DFT results

Sn₂Pt₉Cr [P4/mmm]
functional: r²SCAN
plasma frequency: 2.80 eV
Fermi-surface rms average of vF: 2.24 ×10⁵ m/s
product of resistivity and mean free path: 16.4 ×10⁻¹⁶ Ω m²
lowest free-carrier plasma energy: 2.41 eV
max. plasma freq.: 2.97 eV
ρλ along the most favorable axis: 14.6 ×10⁻¹⁶ Ω m²

Na2CdUCl8 [P2/m]
functional: r²SCAN+U
average atomic basin volume of sodium from Bader analysis: 9.4 Å³
average atomic basin volume of cadmium from Bader analysis: 17.2 Å³
average atomic basin volume of uranium from Bader analysis: 19.1 Å³
average atomic basin volume of chlorine from Bader analysis: 34.1 Å³

Sc3Pd2In3 [P-62m], (10-10) surface
functional: r²SCAN
work function φ: 4.01 eV

CuCoIn2Se5 [Pm]
functional: r²SCAN+rVV10
V/N: 24.0 A^3/atom

MoNa₂RbO₄ [I-42m]
functional: r²SCAN+U
size of the Na NMR quadrupolar coupling CQ: 5.52 MHz
highest ν_NQR(Na): 2.76 MHz
EFG Vzz (Mo): 11.7 ×10²¹ V/m²
EFG asymmetry parameter η at the Mo site: 0.00
size of the Mo NMR quadrupolar coupling CQ: 6.22 MHz
highest ν_NQR(Mo): 1.87 MHz

InGaSSe [P3m1], sheet, 2 layers
functional: r²SCAN+D3(BJ)-ATM
remark: doubtful
valence band maximum below the vacuum level: 5.99 eV

CaAu(SeO3)2 [C2/c]
functional: r²SCAN
C11: 55.0 GPa
C12: 28.8 GPa
C13: 30.5 GPa
C22: 114 GPa
C23: 64.1 GPa
C33: 98.7 GPa

In₂Ni₂La [C2/m]
functional: r²SCAN
remark: metallic, and in good metals electrons carry most of the heat
κe (Wiedemann–Franz, 300 K): 29 W/(m K)
Pugh's ductility index (B/G): 2.62
longitudinal sound velocity vL: 4.01 km s⁻¹
transverse sound velocity: 2.01 km s⁻¹
Debye sound velocity vD: 2.26 km s⁻¹
Debye temperature θD: 246 K
minimum lattice thermal conductivity κ_min: 0.60 W/(m K)

SiNF [Pmn2₁]
functional: derived from the RPA on the volume (on r²SCAN's orbitals)
theoretical density from the RPA equilibrium volume: 2.863 g/cm^3

Hf6Fe16Si7 [Fm-3m]
functional: r²SCAN, with independent particles
film k at 365 nm: 2.65
index of refraction of the film at 365 nm: 2.38

amorphous Si93Mg7 oxynitride with 40% N
functional: r²SCAN+rVV10
remark: a learned potential made the glass
Born effective charge averaged over Mg atoms: 2.07 e
Born effective charge averaged over N atoms: -2.10 e
Born effective charge averaged over O atoms: -1.78 e
Born effective charge averaged over Si atoms: 3.15 e

TiZrGeSi₃ [C2]
functional: GGA-PBEsol
density of states within about 0.2 eV of the Fermi energy: 0.356 states/eV per atom

Hg₃AgPd₄ [P4/mmm], (100) facet
functional: r²SCAN
E_surf: 1.17 J/m²

AlZnON [Pmc2₁]
functional: r²SCAN
powder d_eff: 1.62 pm/V
largest second-harmonic generation d coefficient for all-parallel polarisations: 3.72 pm/V
Miller's ratio: 0.051 pm/V

Ge2TeSe [Pmc21]
functional: r²SCAN and r²SCAN+rVV10
static dielectric constant κ: 158.0

N substituting for Si at the NiSi(101)/Si(111) interface, 0.97×10¹⁴ cm⁻²
functional: r²SCAN
remark: another sort of site lies lower; an idealized interface; this method failed its lab check
energy of segregation from the silicon interior to the interface: -2.35 eV
E_seg (relative to bulk NiSi): -3.93 eV
electron Schottky barrier height shift, doped minus undoped: 0.11 eV

Tl3CrSb2Te6 [C2/m]
functional: HSE
calculated smallest direct gap: 0.51 eV

alpha-Sr₃P₂O₈
functional: GW (G₀W₀@r²SCAN)
calculated smallest direct gap: 8.94 eV
QP renormalization factor Z_VBM: 0.81
QP weight at the CBM: 0.87
calculated fundamental gap including spin–orbit effects: 8.77 eV
calculated minimum direct band gap with spin-orbit coupling: 8.94 eV

BaAg3 [Pnma]
functional: r²SCAN
ε″ (interband, 0.5 eV): 61
ε″ (interband, 0.75 eV): 40
ε″ (interband, 1 eV): 29
ε″ (interband, 1.25 eV): 19
ε″ (interband, 1.5 eV): 15
ε″ (interband, 2 eV): 14

wurtzite ZnO [P63mc], N on O's site next to a vacancy of O
functional: r²SCAN
relative energy of the most stable configuration found at 4.56 Å separation (q = +1, closest pair set to zero): 0.31 eV

Zn₂Ge₂AsP₃ [C2]
functional: HSE
calculated smallest direct gap: 1.94 eV
theoretical density: 4.44 g/cm^3
ΔE vs. competing phases: 4 meV/atom

VMg₃N₃ [Cmcm]
functional: r²SCAN
shortest V–N bond length: 1.78 Å
shortest Mg–N bond length: 2.16 Å

Rb₂SbO₆H₅ [P-1]
functional: r²SCAN
average electron effective mass: 0.49 m_e

Co₅Fe₂Ge [Pbam]
functional: r²SCAN+SOC
net spin magnetization: 1.75 T

RhOsLa₄Cl₂ [P2/m], recoil-free γ-ray resonance absorption by osmium-189
functional: r²SCAN+rVV10
Os isomer shift relative to a ¹⁸⁹Ir source: -3.30 mm/s

Al₂Mg₃La [Immm]
functional: r²SCAN
Bader partial charge averaged over La sites: 1.14 e
Bader partial charge averaged over Mg sites: 1.29 e

In₂La₂Ca₂N [I4₁/amd]
functional: r²SCAN
shortest Ca–N bond length: 2.42 Å
shortest La–N bond length: 2.56 Å
In–In nearest-neighbor distance: 3.33 Å

Ti₂Cs₆O₇ [P2₁/c], (011) facet
functional: r²SCAN
E_surf: 0.31 J/m²

CdLi₂SiSe₃Te [Cm]
functional: GGA-PBEsol
average ε∞: 6.365
long-wavelength index of refraction (isotropic average): 2.523

CsNa2Au3Bi2 [R-3m]
functional: optPBE-vdW
remark: doubtful: it relaxed to a cell whose proportions differ from the given one's by over 8%
harmonic average of the effective mass of holes over crystal directions: 0.117 m_e
Hill shear modulus: 9.22 GPa
aggregate Young's modulus Y (VRH): 23.90 GPa
elastic stiffness c11: 36.11 GPa
elastic stiffness c12: 21.31 GPa

AlTi₂Mg₃B₁₂ [P6mm], spin-orbit: if heavy
functional: r²SCAN
logarithmic average phonon frequency ω_log: 62.4 meV
clean-limit coherence length (r2SCAN, with any SOC correction): 2349 nm
relative spread of the superconducting gap over the Fermi surface (r2SCAN, with any SOC correction): 629 %
λ⟨ω²⟩ (r2SCAN, with any SOC correction): 1780 meV²

LaRhPO [P4/nmm]
functional: r²SCAN
average atomic basin volume of lanthanum from Bader analysis: 19.4 Å³
average atomic basin volume of rhodium from Bader analysis: 17.3 Å³
average atomic basin volume of phosphorus from Bader analysis: 19.9 Å³
average atomic basin volume of oxygen from Bader analysis: 13.3 Å³